{"compound": "KPb2IrO6", "space_group": "Pnnm, no. 58", "method": "r2SCAN meta-GGA", "sizes of spin moments (with spin-orbit coupling, Ir) [μB]": 0.53}
{"compound": "In2USnBr8", "space_group": "P-1, no. 2", "method": "r2SCAN+U", "sizes of spin moments (with spin-orbit coupling, U) [μB]": 1.86, "net spin moment (with spin-orbit coupling) [μB per formula unit]": 1.90}
{"compound": "UI3Cl", "space_group": "C2/m, no. 12", "method": "r2SCAN+rVV10", "sizes of spin moments (with spin-orbit coupling, U) [μB]": 1.77, "net spin moment (with spin-orbit coupling) [μB per formula unit]": 1.92}
{"compound": "RbTlPuSe3", "space_group": "P2_1/m, no. 11", "method": "r2SCAN+rVV10", "sizes of spin moments (with spin-orbit coupling, Pu) [μB]": 4.00}
{"compound": "CrRhPt2", "space_group": "I-4m2, no. 119", "method": "r2SCAN meta-GGA", "sizes of spin moments (with spin-orbit coupling, Cr) [μB]": 2.94}
{"compound": "HgInVI6", "space_group": "P312, no. 149", "method": "r2SCAN+U+rVV10", "sizes of spin moments (with spin-orbit coupling, V) [μB]": 2.64}
{"compound": "K3U2NpO9", "space_group": "P-3m1, no. 164", "method": "r2SCAN+U", "sizes of spin moments (with spin-orbit coupling, U) [μB]": 0.86, "sizes of spin moments (with spin-orbit coupling, Np) [μB]": 1.76}
{"compound": "CaLaPuN3", "space_group": "P2_1/m, no. 11", "method": "r2SCAN meta-GGA", "sizes of spin moments (with spin-orbit coupling, Pu) [μB]": 3.54, "net spin moment (with spin-orbit coupling) [μB per formula unit]": 3.85}
{"compound": "Rb2UI4Cl2", "space_group": "C2/m, no. 12", "method": "r2SCAN+U", "sizes of spin moments (with spin-orbit coupling, U) [μB]": 1.79, "net spin moment (with spin-orbit coupling) [μB per formula unit]": 1.91}
{"compound": "Fe2NiPtN", "space_group": "P4/mmm, no. 123", "method": "r2SCAN meta-GGA", "sizes of spin moments (with spin-orbit coupling, Fe) [μB]": 2.77, "sizes of spin moments (with spin-orbit coupling, Ni) [μB]": 0.32, "sizes of spin moments (with spin-orbit coupling, Pt) [μB]": 0.43, "net spin moment (with spin-orbit coupling) [μB per formula unit]": 6.58}
{"compound": "Rb2Pu3OsO12", "space_group": "P-1", "method": "r2SCAN+U", "sizes of spin moments (with spin-orbit coupling, Os) [μB]": 0.32}
{"compound": "Na3Cd2USe6", "space_group": "C2/m", "method": "r2SCAN+rVV10", "sizes of spin moments (with spin-orbit coupling, U) [μB]": 1.23}
{"compound": "BiScIrO6", "space_group": "P-31c", "method": "r2SCAN meta-GGA", "sizes of spin moments (with spin-orbit coupling, Ir) [μB]": 0.93, "sizes of spin moments (with spin-orbit coupling, O) [μB]": 0.14}
{"compound": "FeNi4Pt3", "space_group": "C2/m, no. 12", "method": "r2SCAN meta-GGA", "sizes of spin moments (with spin-orbit coupling, Fe) [μB]": 3.22, "sizes of spin moments (with spin-orbit coupling, Ni) [μB]": 0.89, "net spin moment (with spin-orbit coupling) [μB per formula unit]": 7.09}
{"compound": "Sr2EuReO6", "space_group": "P21/c", "method": "r2SCAN meta-GGA", "sizes of spin moments (with spin-orbit coupling, Eu) [μB]": 6.26, "sizes of spin moments (with spin-orbit coupling, Re) [μB]": 0.69, "net spin moment (with spin-orbit coupling) [μB per formula unit]": 7.92}
{"compound": "K2CoNpO6", "space_group": "I4/mmm, no. 139", "method": "r2SCAN+U", "sizes of spin moments (with spin-orbit coupling, Co) [μB]": 1.76}